DFT results

With DFT (r2SCAN), we obtain for GaZnTiMg (Pmmm) an energy above the hull (EAH) of 35 meV atom⁻¹, a cohesive energy per atom of 2.97 eV/atom, a total DOS at the Fermi energy of 0.29 per eV per atom, a bare Sommerfeld coefficient of 2.68 mJ/(mol K²) and a density of 5.36 g cm⁻³.

With DFT (r2SCAN), we obtain for LaRh6Sn4 (P-6m2) an energy above the hull (EAH) of 14 meV atom⁻¹, a cohesive energy per atom of 5.10 eV/atom, a total DOS at the Fermi energy of 0.38 per eV per atom, a bare Sommerfeld coefficient of 9.8 mJ/(mol K²), a density of 10.08 g cm⁻³ and an E_form (SOC) of -0.589 eV/atom.

Calculations on GaMn2V2 (Pm) with DFT (r2SCAN) yield an energy above the hull (EAH) of 29 meV atom⁻¹, a cohesive energy per atom of 3.99 eV/atom, a total DOS at the Fermi energy of 0.17 per eV per atom, a bare Sommerfeld coefficient of 2.00 mJ/(mol K²) and a density of 6.89 g cm⁻³.

Calculations on Pt10YSr (Pmmm) with DFT (r2SCAN) yield an energy above the hull (EAH) of 0.0 meV atom⁻¹, a cohesive energy per atom of 5.90 eV/atom, a total DOS at the Fermi energy of 0.65 per eV per atom, a bare Sommerfeld coefficient of 18.5 mJ/(mol K²), a density of 16.03 g cm⁻³ and an E_form (SOC) of -0.648 eV/atom.

With DFT (r2SCAN), we obtain for InAu2PdBa8 (P2/m) an energy above the hull (EAH) of 65 meV atom⁻¹, a cohesive energy per atom of 2.91 eV/atom, a total DOS at the Fermi energy of 0.97 per eV per atom, a bare Sommerfeld coefficient of 27.4 mJ/(mol K²), a density of 4.69 g cm⁻³ and an E_form (SOC) of -0.442 eV/atom.

Calculations on InCu2La3 (P4/mmm) with DFT (r2SCAN) yield an energy above the hull (EAH) of 68 meV atom⁻¹, a cohesive energy per atom of 3.94 eV/atom, a total DOS at the Fermi energy of 0.80 per eV per atom, a bare Sommerfeld coefficient of 11.40 mJ/(mol K²) and a density of 6.91 g cm⁻³.

Calculations on IrNi3Te8 (C2/m) with r2SCAN+rVV10 yield an energy above the hull (EAH) of 5 meV atom⁻¹, a cohesive energy per atom of 3.79 eV/atom, a total DOS at the Fermi energy of 0.41 per eV per atom, a bare Sommerfeld coefficient of 11.6 mJ/(mol K²), a density of 8.28 g cm⁻³ and an E_form (SOC) of -0.260 eV/atom.

With DFT (r2SCAN), we obtain for NiMn3 (Fm-3m) an energy above the hull (EAH) of 28 meV atom⁻¹, a cohesive energy per atom of 3.70 eV/atom, a total DOS at the Fermi energy of 0.69 per eV per atom, a bare Sommerfeld coefficient of 6.48 mJ/(mol K²) and a density of 6.99 g cm⁻³.

With DFT (r2SCAN), we obtain for PdNi3Ti2ZrAs4 (Pm) an energy above the hull (EAH) of 26 meV atom⁻¹, a cohesive energy per atom of 4.84 eV/atom, a total DOS at the Fermi energy of 0.18 per eV per atom, a bare Sommerfeld coefficient of 4.6 mJ/(mol K²) and a density of 7.46 g cm⁻³.

With DFT (r2SCAN), we obtain for Bi3Sn3Ti10 (P-62m) an energy above the hull (EAH) of 53 meV atom⁻¹, a cohesive energy per atom of 4.24 eV/atom, a total DOS at the Fermi energy of 0.59 per eV per atom, a bare Sommerfeld coefficient of 22.2 mJ/(mol K²), a density of 7.72 g cm⁻³ and an E_form (SOC) of -0.254 eV/atom.

Calculations on Fe2TeSe3 (Pm) with DFT (r2SCAN) yield an energy above the hull (EAH) of 115 meV atom⁻¹, a cohesive energy per atom of 3.41 eV/atom, a total DOS at the Fermi energy of 0.29 per eV per atom, a bare Sommerfeld coefficient of 4.14 mJ/(mol K²), a density of 6.27 g cm⁻³ and an E_form (SOC) of -0.208 eV/atom.

With DFT (r2SCAN), we obtain for SnRh2Ba2 (C2/c) an energy above the hull (EAH) of 0.0 meV atom⁻¹, a cohesive energy per atom of 4.14 eV/atom, a total DOS at the Fermi energy of 0.59 per eV per atom, a bare Sommerfeld coefficient of 6.90 mJ/(mol K²), a density of 7.46 g cm⁻³ and an E_form (SOC) of -0.501 eV/atom.